First-principles data

Q: What does r2SCAN+rVV10 give for NdYNBr3 [C2/m]?
A: The electron mass (along b) is 0.90 m_e, the electron mass (at 10° from a) is 1.4 m_e and the electron mass (at 10° from the normal to the ab plane) is 4.2 m_e.

Task: estimate the r2SCAN+U result for the barium copper chromium fluoride BaCuCrF7 [Cc].
Answer: electron mass (along c) 5.4 m_e

Q: What does DFT-r2SCAN give for the rubidium titanium niobium oxide RbTi3NbO9 [Pmn21]?
A: The electron mass (along a) is 0.94 m_e, the electron mass (along b) is 2.6 m_e and the electron mass (along c) is 22 m_e.

Task: estimate the r2SCAN+U result for the indium molybdenum oxide In3MoO7 [P21].
Answer: electron mass (at 3° from the normal to the ab plane) 0.31 m_e and electron mass (across that direction) 0.34 m_e

Task: estimate the r2SCAN+rVV10 result for the rubidium silver bismuth antimonide Rb4Ag2BiSb [Amm2].
Answer: electron mass (along a) 0.23 m_e, electron mass (along b) 0.32 m_e and electron mass (along c) 0.39 m_e

Task: estimate the r2SCAN+rVV10 result for the potassium sodium plutonium bromide K2NaPuBr6 [P21/c].
Answer: electron mass (along b) 23 m_e

Task: estimate the DFT-r2SCAN result for the sodium gadolinium titanium oxide NaGdTiO4 [Pbcm].
Answer: electron mass (along c) 0.61 m_e and electron mass (along b) 0.64 m_e

Q: What does r2SCAN+rVV10 give for the lithium lead mercury bromide Li2PbHgBr6 [R3]?
A: The electron mass (in the ab plane) is 2.3 m_e and the electron mass (along c) is 2.2 m_e.

Task: estimate the r2SCAN+rVV10 result for C4H3ClO4 [P21/c].
Answer: electron mass (at 2° from [101]) 5.5 m_e, electron mass (at 27° from a) 11 m_e and electron mass (along b) 14 m_e

Q: What does r2SCAN+rVV10 give for TlOsH2Br8 [C2/m]?
A: The electron mass (along b) is 0.64 m_e, the electron mass (at 7° from a) is 3.8 m_e and the electron mass (at 7° from the normal to the ab plane) is 10 m_e.

Task: estimate the DFT-r2SCAN result for BaCa2Ti2O7 [I4/mmm].
Answer: electron mass (in the ab plane) 0.46 m_e

Task: estimate the r2SCAN+rVV10 result for Na2PbAt4 [Cmmm].
Answer: electron mass (along c) 0.22 m_e, electron mass (along b) 0.47 m_e and electron mass (along a) 0.53 m_e

Task: estimate the r2SCAN+rVV10 result for Ba3Al2S6 [C2/c].
Answer: electron mass (at 13° from c) 1.3 m_e, electron mass (along b) 1.4 m_e and electron mass (at 13° from the normal to the bc plane) 3.0 m_e

Task: estimate the r2SCAN+rVV10 result for C6H16Cl2P2Sn [P-1].
Answer: electron mass (at 17° from [1−1−1]) 0.90 m_e, electron mass (at 18° from [01−1]) 2.1 m_e and electron mass (at 16° from a) 3.3 m_e

Task: estimate the r2SCAN+rVV10 result for the rubidium sodium zinc telluride RbNaZnTe2 [C2/c].
Answer: electron mass (at 19° from c) 0.21 m_e, electron mass (at 19° from the normal to the bc plane) 0.23 m_e and electron mass (along b) 0.24 m_e

Task: estimate the DFT-r2SCAN result for the cesium scandium tin fluoride CsScSnF6 [P3].
Answer: electron mass (in the ab plane) 1.3 m_e and electron mass (along c) 1.9 m_e